We ran r2SCAN+rVV10 on tetragonal Cs4K3Mg6F19 (space group #139) and found that its total spin moment is 0.00 μB per formula unit.

We ran r2SCAN+rVV10 on cubic Os2ZrSi (space group #225) and found that its total spin moment is 0.00 μB per formula unit.

When cubic Mn22AgB6 (space group #225) is calculated with r2SCAN meta-GGA, the total spin moment is 6.25 μB per formula unit.

When orthorhombic Ti4Ni3Cu (space group #25) is calculated with r2SCAN meta-GGA, the total spin moment is 0.00 μB per formula unit.

We ran r2SCAN meta-GGA on CaY3 (space group P-6m2) and found that its total spin moment is 0.2 μB per formula unit.

When orthorhombic YCoSn2 (space group #63) is calculated with r2SCAN meta-GGA, the total spin moment is 0.00 μB per formula unit.

We ran PBE+U on rokühnite (H4FeO2Cl2) (remark: other calculations of this phase find no net moment) and found that its total spin moment is 4.00 μB per formula unit.

When orthorhombic TiNi2Cu (space group #59) is calculated with r2SCAN meta-GGA, the total spin moment is 0.00 μB per formula unit.

We ran r2SCAN+rVV10 on rhombohedral Mn3CoSi4 (space group #146) and found that its total spin moment is 6.23 μB per formula unit.

We ran r2SCAN meta-GGA on tetragonal KLi2CuSe2 (space group #129) and found that its total spin moment is 0.00 μB per formula unit.

We ran r2SCAN+rVV10 on monoclinic WOBr2 (space group #12) and found that its total spin moment is 0.00 μB per formula unit.

We ran DFT (PBEsol) on tetragonal ErZrCo2 (space group #123) (remark: another spin order may be lower) and found that its total spin moment is 3.70 μB per formula unit.